DFT results

formula & symmetry & system & functional & remark & result \\
\hline
Ti4TaCo & Cmmm & - & r²SCAN & - & absorption cross section per particle volume (C$_{abs}$/V) for a small sphere immersed in water, 400 to 700 nm 12 μm²/μm³; absorption cross section per particle volume (C$_{abs}$/V) for a small sphere immersed in water, 700 to 1350 nm 5.0 μm²/μm³ \\
HfPdAs & P$\bar{6}$2m & - & r²SCAN & - & N(E$_F$) 0.55 per eV per atom \\
Tl$_3$In$_3$SnBr$_8$ & R$\bar{3}$m & - & HSE06 & - & calculated direct gap E$_g$^dir 2.22 eV; calculated E$_g$ (with SOC) 2.09 eV; calculated lowest direct energy gap with spin–orbit effects 2.09 eV \\
Li(NH$_3$)I & Cmc2$_1$ & - & HSE06 & - & calculated direct gap E$_g$^dir 5.24 eV \\
SrMgIn$_2$Ga & I$\bar{4}$m2 & - & r²SCAN & - & average Bader charge of Sr 1.38 e; average Bader charge of Mg 1.43 e; average Bader charge of In -1.14 e; average Bader charge of Ga -0.53 e \\
scheelite-type NH$_4$TcO$_4$ & - & - & r²SCAN+rVV10 & - & pressure coefficient of the band gap dE_g/dP -33.7 meV/GPa; calculated volume deformation potential of the band gap a$_V$ 0.90 eV; calculated rate of change of the minimum vertical gap with the natural logarithm of volume 0.90 eV; hydrostatic bulk modulus 26.7 GPa \\
Ge3SeS2 & P21/m & S vacancy, site 2e at 0.73 0.25 0.95 & r²SCAN+rVV10 with HSE06 band edges & further charges may be stable & charge-state transition level (+2/0) referenced to the VBM 0.30 eV; charge-state transition level (+2/0) under the CBM 0.60 eV; charge-state transition level (0/-1) referenced to the VBM 0.49 eV; charge-state transition level (0/-1) under the CBM 0.41 eV; charge-state transition level (-1/-2) referenced to the VBM 0.56 eV; charge-state transition level (-1/-2) under the CBM 0.34 eV \\
NdRhIn$_5$ & P4/mmm & - & r²SCAN & metallic, and in good metals electrons carry most of the heat & bulk-to-shear modulus ratio 1.82; longitudinal sound velocity 4.00 km/s; shear sound velocity 2.25 km/s; average sound velocity 2.50 km/s; Debye temperature 260 K; minimum lattice thermal conductivity κ$_{min}$ 0.58 W/(m K) \\
Na$_4$Ce$_3$NpS$_8$ & R$\bar{3}$m & - & r²SCAN & - & mean atomic volume 24.7 Å3/atom \\
Zr$_2$Pd$_4$Cu$_3$ & C2/m & - & r²SCAN & - & interband imaginary permittivity ε″ at 0.5 eV 57; interband imaginary permittivity ε″ at 0.75 eV 32; interband imaginary permittivity ε″ at 1 eV 21; interband imaginary permittivity ε″ at 1.25 eV 22; interband imaginary permittivity ε″ at 1.5 eV 23; interband imaginary permittivity ε″ at 2 eV 20 \\
Sc$_4$Ru$_2$PdSn & R$\bar{3}$m & - & r²SCAN & - & ΔE$_f$ -0.68 eV/atom \\
V3O5 & P-1 & - & r²SCAN+U & - & elastic stiffness constant C$_{11}$ 356 GPa; elastic stiffness constant C$_{12}$ 150 GPa; elastic stiffness constant C$_{13}$ 129 GPa; elastic stiffness constant C$_{22}$ 326 GPa; elastic stiffness constant C$_{23}$ 159 GPa; elastic stiffness constant C$_{33}$ 343 GPa \\
WTc$_2$Se$_4$ & P1 & - & r²SCAN & - & average volume of tungsten atoms by Bader partitioning 13.8 Å3; average volume of technetium atoms by Bader partitioning 13.9 Å3; average volume of selenium atoms by Bader partitioning 27.3 Å3 \\
BeGeN$_2$ & Pna2$_1$ & self-trapped hole (STH) & r²SCAN & no self-trapped carrier was found & self-trapping energy 0.00 eV \\
fluorite-type cobalt disilicide & - & biaxially strained by -1% in the (111) plane & r²SCAN & - & ρ$_{0λ}$ within the basal plane 9.175 10⁻¹⁶ Ω m²; ρ$_{0λ}$ along c 9.441 10⁻¹⁶ Ω m²; E(ε) − E(0) 2.799 meV atom⁻¹; mean in-plane stress σ$_∥$ (positive = tensile) -3.709 GPa \\
TiSnO4 & I41/amd & - & PET-MAD-S 1.6 (machine-learned potential) & - & frequency of the lowest Γ-point optical mode (negative values denote imaginary frequencies) -131.9 1/cm \\